First-principles data

Within r²SCAN, BaBiO₅Ru [C2/c] is found to have a largest atomic magnetic moment of 1.49 μB, a spontaneous magnetization of 0.00 T and a FM stabilisation energy against the most favourable competing order of -44.1 meV per magnetic atom.
Within r2SCAN+rVV10, AgF₃Mn [Pnma] is found to have a largest atomic magnetic moment of 4.20 μB, a spontaneous magnetization of 0.00 T and a FM stabilisation energy against the most favourable competing order of -40 meV per magnetic atom.